Simulation summary

Formula & Space group & Functional & Layer spacing in the crystal [Å] & Shortest contact between layers [Å] \\
\hline
C9H4ClErN2O8 & P-1 & r²SCAN+rVV10 & 10.15 & 2.10 \\